{"formula": "VCrPt3", "sg": "C2/c", "xc": "r2SCAN", "cell volume V (20 atoms) [Å³]": 291.6}
{"formula": "InN", "sg": "F-43m", "xc": "MACE-MPA-0 (machine-learned potential)", "cell volume V (Z = 4) [Å³]": 129.7, "volume per atom [Å³]": 16.21}
{"formula": "LiSbTeO6", "sg": "R3", "xc": "r2SCAN", "cell volume V (hexagonal axes) [Å³]": 296.5, "number of atoms in the cell": 27, "volume per atom [Å³]": 10.98}
{"formula": "PuBa2K3O6", "sg": "C2/m", "xc": "r2SCAN+U", "cell volume V (24 atoms) [Å³]": 460.6, "volume per atom [Å³]": 19.19}